Calculated properties

Calculations on the Mössbauer signal from 193Ir nuclei in BaIrF6 (barium hexafluoroiridate(IV)) (R-3) with r²SCAN yield an iridium isomer shift referenced to metallic iridium of -1.65 mm/s.